- NbAu₂ (space group P6/mmm, #191), at 8 GPa: PBEsol+DMFT γel 2.304 mJ/(mol K²)
- Rb₂PbIBr₆ (space group P1̄, #2): r²SCAN+rVV10 hull distance 105 meV per atom, cohesive energy (E_coh) 2.58 eV/atom, density of states at the Fermi level 0.24 per eV per atom, Sommerfeld constant without mass enhancement 5.6 mJ/(mol K²), mass density 4.53 g/cm^3, SOC-corrected formation energy -1.051 eV/atom